Cu₃Gd₂KS₅ (Cmcm, no. 63) / PBE+U / cell volume (44 atoms): 922.7 Å³